Computed values

## Cu2Hg2Sc2TeS5 in #1
r2SCAN+D3(BJ)+SOC results
cell volume (12 atoms): 280.2 Å³
volume per atom: 23.35 Å³